{"formula": "LiNpRh₂", "sg": "P4/mmm, tetragonal", "xc": "r2SCAN meta-GGA", "Fermi-level density of states [per eV per atom]": 0.62}
{"formula": "wurtzite GaP", "sg": "P6₃mc, hexagonal", "xc": "r2SCAN meta-GGA", "bandgap temperature coefficient dE_g/dT at 300 K [meV/K]": -0.36, "ΔEg(ZPR) [meV]": -76, "band gap renormalization at 300 K [meV]": -146, "change in band gap from 0 to 300 K [meV]": -70, "average electronic dielectric constant": 9.20, "measured": "GaP (zincblende, F-43m): electronic permittivity 9.11 (300 K, derived from refractive index data)"}
{"formula": "Ba₄LaSn₃O₁₂", "sg": "Im3̄m, cubic", "case": "neutral interstitial Ar atom (Arᵢ), 40-atom simulation cell, with respect to the elemental phases", "xc": "BEEF-vdW", "remark": "doubtful: it includes the strain energy of another functional's geometry", "defect formation enthalpy ΔHf [eV]": 5.71}
{"formula": "Cu3Au-type MnPd₃", "xc": "r2SCAN meta-GGA", "bulk modulus [GPa]": 162}